Computed values

Crystal, Case, Method, Highest power factor over relaxation time (300 K) [×10¹⁰ W/(m K² s)], Highest power factor over relaxation time (600 K) [×10¹⁰ W/(m K² s)], Highest power factor over relaxation time (900 K) [×10¹⁰ W/(m K² s)]
anti-bixbyite beryllium nitride, hole-type charge carriers, HSE06 with spin–orbit coupling, 23, 58, 90